Computed values

crystal, space group, system, method, result
Ca3TeO6, R-3, -, PBEsol, bulk modulus 112 GPa
O12Pb4Ti3Zr, I4mm, XPS Zr 3d5/2 signal, HSE06, binding energy from the valence band top 178.52 eV
Li2SiO3, C2/m, -, r2SCAN, calculated band gap 7.9 eV
AlGa2NSb2, P3m1, -, PBEsol, volume 23 Å³ per atom
In6PdRh5, Cmmm, -, r2SCAN, absorption of a small sphere in water (400 to 700 nm) 21 μm²/μm³; absorption of a small sphere in water (700 to 1350 nm) 8.3 μm²/μm³
As4CdHg3Sb4, R3m, -, PBEsol, volume 25 Å³ per atom
LaSr, R-3m, -, r2SCAN, "electrons per atom (filled shells, La 5d) 2.3; band centre from the Fermi level (filled shells, La 5d) -0.85 eV; electrons per atom (filled shells, La 4f) 0.1; band centre from the Fermi level (filled shells, La 4f) -0.64 eV"
NbFeSb, F-43m, -, r2SCAN, shear modulus 89 GPa; Young's modulus 229 GPa